| Formula | Symmetry | Theory | Flatness of the equilibrium shape | Share of the equilibrium shape on its main form of face [%] | Mean surface energy of the equilibrium shape [J/m²] |
|---|---|---|---|---|---|
| Zr9Be8PbSi8Bi | #156 | r2SCAN | 6.31 | 76 | 0.75 |